Computed values

* AcPdN (space group P4_2/mmc): r²SCAN total spin moment 0.00 μB per formula unit